* Ni$_2$Cu$_3$Al$_3$ in P$\bar{6}$2m: r²SCAN average Bader charge of Ni -2.11 e, average Bader charge of Cu -0.43 e, average Bader charge of Al 1.84 e
* Cu2AlGeS4 in I-42m: r²SCAN average Bader charge of Cu 0.55 e, average Bader charge of Al 2.32 e, average Bader charge of Ge 1.02 e, average Bader charge of S -1.11 e
* Rb$_2$PbBr$_4$ in Pbam: r2SCAN+rVV10 average Bader charge of Rb 0.84 e, average Bader charge of Pb 1.21 e, average Bader charge of Br -0.72 e
* Ti$_2$Ir$_3$Al$_2$ in R$\bar{3}$m: r²SCAN average Bader charge of Ti 1.55 e, average Bader charge of Ir -2.43 e, average Bader charge of Al 2.10 e